DFT results

1. RbYSnF6 [P2_1/m], temperature: 300: Boltzmann equation in PET-MAD, on a structure that the potential relaxed and DFT didn't average κ_L at 300 K (MLIP, BTE) 1.04 W/(m K), κ_L along the highest-κ_L direction (BTE, MLIP, 300 K) 1.33 W/(m K), Boltzmann-transport lattice thermal conductivity κ_l along the poorest-conducting direction at 300 K from a machine-learned force field 0.72 W/(m K), max-to-min anisotropy ratio of the phonon thermal conductivity at 300 K from BTE calculations with a machine-learned force field 1.86, direction-averaged LTC in the isotopically pure limit at 300 K (MLP-based phonon BTE) 1.04 W/(m K), mean relative phonon linewidth at 300 K (BTE, machine-learning potential) 6.4 %
2. CaZnNI [Cmcm], temperature: 300: Boltzmann equation in PET-MAD, on a structure that the potential relaxed and DFT didn't average κ_L at 300 K (MLIP, BTE) 6.72 W/(m K), κ_L along the highest-κ_L direction (BTE, MLIP, 300 K) 11.65 W/(m K), Boltzmann-transport lattice thermal conductivity κ_l along the poorest-conducting direction at 300 K from a machine-learned force field 2.46 W/(m K), max-to-min anisotropy ratio of the phonon thermal conductivity at 300 K from BTE calculations with a machine-learned force field 4.73, direction-averaged LTC in the isotopically pure limit at 300 K (MLP-based phonon BTE) 7.00 W/(m K), mean relative phonon linewidth at 300 K (BTE, machine-learning potential) 1.4 %
3. Lu2Ge2O7 [Fd-3m], temperature: 300: Boltzmann equation in PET-MAD, on a structure that the potential relaxed and DFT didn't average κ_L at 300 K (MLIP, BTE) 6.04 W/(m K), κ_L along the highest-κ_L direction (BTE, MLIP, 300 K) 6.04 W/(m K), Boltzmann-transport lattice thermal conductivity κ_l along the poorest-conducting direction at 300 K from a machine-learned force field 6.04 W/(m K), max-to-min anisotropy ratio of the phonon thermal conductivity at 300 K from BTE calculations with a machine-learned force field 1.00, direction-averaged LTC in the isotopically pure limit at 300 K (MLP-based phonon BTE) 6.07 W/(m K), mean relative phonon linewidth at 300 K (BTE, machine-learning potential) 1.9 %
4. DyScOS2 [P4/nmm], temperature: 300: Boltzmann equation in PET-OMat, on a structure that the potential relaxed and DFT didn't average κ_L at 300 K (MLIP, BTE) 5.36 W/(m K), κ_L along the highest-κ_L direction (BTE, MLIP, 300 K) 7.59 W/(m K), Boltzmann-transport lattice thermal conductivity κ_l along the poorest-conducting direction at 300 K from a machine-learned force field 0.89 W/(m K), max-to-min anisotropy ratio of the phonon thermal conductivity at 300 K from BTE calculations with a machine-learned force field 8.53, direction-averaged LTC in the isotopically pure limit at 300 K (MLP-based phonon BTE) 5.38 W/(m K), mean relative phonon linewidth at 300 K (BTE, machine-learning potential) 2.1 %